Task: estimate the r²SCAN+rVV10 shifted to the HSE06 gap result for ZrRb2Br4Cl2 (I4/mmm).
Answer: refractive index at 589 nm (across c) 1.95 and refractive index at 589 nm (along c) 1.89

Q: What does r²SCAN+rVV10 shifted to the HSE06 gap give for NaAgZrTe3 (P21/m)?
A: The refractive index at 589 nm (along b) is 3.63, the refractive index at 589 nm (along a) is 3.67 and the refractive index at 589 nm (perpendicular to the ab plane) is 4.29.

Task: estimate the r²SCAN+rVV10 shifted to the HSE06 gap result for C19H14NOPS (P-1).
Answer: refractive index at 589 nm (at 23° from a) 1.78, refractive index at 589 nm (at 21° from c) 1.93 and refractive index at 589 nm (at 4° from b) 2.00

Task: estimate the r²SCAN shifted to the HSE06 gap result for Sn2Pt2TiZr (Pm).
Answer: refractive index at 589 nm (at 41° from c) 6.13, refractive index at 589 nm (at 22° from a) 6.24 and refractive index at 589 nm (along b) 6.26

Q: What does r²SCAN+rVV10 shifted to the HSE06 gap give for BaSrZnP2 (Cmc21)?
A: The refractive index at 589 nm (along a) is 3.49, the refractive index at 589 nm (along b) is 3.52 and the refractive index at 589 nm (along c) is 3.42.

Q: What does r²SCAN+U shifted to the HSE06 gap give for TiMn3Ca2Sr2O12 (Pm)?
A: The refractive index at 589 nm (along a) is 2.75, the refractive index at 589 nm (along b) is 2.82 and the refractive index at 589 nm (along c) is 2.84.

Q: What does r²SCAN shifted to the HSE06 gap+SOC give for Bi2CdCaK2 (Ibam)?
A: The refractive index at 589 nm (along a) is 3.22, the refractive index at 589 nm (along b) is 3.19 and the refractive index at 589 nm (along c) is 3.16.

Q: What does r²SCAN shifted to the HSE06 gap give for LaNbNi2Sn2 (Pmn21)?
A: The refractive index at 589 nm (along a) is 4.11, the refractive index at 589 nm (along b) is 4.09 and the refractive index at 589 nm (along c) is 4.12.

Q: What does r²SCAN+U shifted to the HSE06 gap give for Os2NiSr3O9 (P-3m1)?
A: The refractive index at 589 nm (across c) is 2.81 and the refractive index at 589 nm (along c) is 2.76.

Q: What does r²SCAN shifted to the HSE06 gap give for Y2CaF8 (P4/mmm)?
A: The refractive index at 589 nm (across c) is 1.48 and the refractive index at 589 nm (along c) is 1.47.

Task: estimate the r²SCAN shifted to the HSE06 gap result for GaScCu2O4 (P-3m1).
Answer: refractive index at 589 nm (across c) 2.30 and refractive index at 589 nm (along c) 2.08

Task: estimate the r²SCAN+rVV10 shifted to the HSE06 gap result for C7H7N3O2S (P-1).
Answer: refractive index at 589 nm (at 34° from a) 1.64, refractive index at 589 nm (at 48° from c) 2.00 and refractive index at 589 nm (at 29° from b) 2.73

Q: What does r²SCAN+rVV10 shifted to the HSE06 gap give for VTl2RbSe4 (I-42m)?
A: The refractive index at 589 nm (across c) is 3.48 and the refractive index at 589 nm (along c) is 2.77.

Task: estimate the r²SCAN+U shifted to the HSE06 gap result for V4O7F5 (P1).
Answer: refractive index at 589 nm (at 35° from a) 1.95, refractive index at 589 nm (at 21° from b) 2.22 and refractive index at 589 nm (at 14° from c) 2.45

Q: What does r²SCAN shifted to the HSE06 gap give for RbBeAmF6 (P21/m)?
A: The refractive index at 589 nm (at 45° from a) is 1.48, the refractive index at 589 nm (at 23° from c) is 1.48 and the refractive index at 589 nm (along b) is 1.49.

Task: estimate the r²SCAN shifted to the HSE06 gap result for V4Eu3LaO16 (C222).
Answer: refractive index at 589 nm (along a) 2.12, refractive index at 589 nm (along b) 1.93 and refractive index at 589 nm (along c) 1.94

Task: estimate the r²SCAN+U shifted to the HSE06 gap result for BaVWO6 (C2).
Answer: refractive index at 589 nm (at 22° from c) 1.97, refractive index at 589 nm (along b) 2.12 and refractive index at 589 nm (at 24° from a) 2.21

Task: estimate the r²SCAN+rVV10 shifted to the HSE06 gap result for Cs2IF (P4/nmm).
Answer: refractive index at 589 nm (across c) 1.70 and refractive index at 589 nm (along c) 1.69

Task: estimate the r²SCAN+rVV10 shifted to the HSE06 gap result for HgIn2NpBr6 (R3).
Answer: refractive index at 589 nm (across c) 2.07 and refractive index at 589 nm (along c) 2.04

Q: What does r²SCAN+U shifted to the HSE06 gap give for Mg3Mn2Si4O14 (C2/c)?
A: The refractive index at 589 nm (nearly perpendicular to the bc plane) is 1.72, the refractive index at 589 nm (along b) is 1.72 and the refractive index at 589 nm (at 4° from c) is 1.78.

Task: estimate the r²SCAN+U+rVV10 shifted to the HSE06 gap result for potassium tetrachlorochromate(II) (P4/mmm).
Answer: refractive index at 589 nm (across c) 1.65 and refractive index at 589 nm (along c) 1.60

Task: estimate the r²SCAN shifted to the HSE06 gap result for ScNaP2S6 (Fdd2).
Answer: refractive index at 589 nm (along a) 2.15, refractive index at 589 nm (along b) 2.23 and refractive index at 589 nm (along c) 2.34

Task: estimate the r²SCAN+rVV10 shifted to the HSE06 gap result for CaBiO5N (Imm2).
Answer: refractive index at 589 nm (along a) 1.90, refractive index at 589 nm (along b) 2.13 and refractive index at 589 nm (along c) 2.01

Q: What does r²SCAN shifted to the HSE06 gap+SOC give for ULi4K2O6 (P-3m1)?
A: The refractive index at 589 nm (across c) is 1.79 and the refractive index at 589 nm (along c) is 1.78.